DFT results

| Formula | Symmetry | Functional | Conventional cell volume [Å³] | Number of atoms in the cell |
|---|---|---|---|---|
| FeCoNi3 | I4mm, No. 107 | PBEsol | 105.4 | 10 |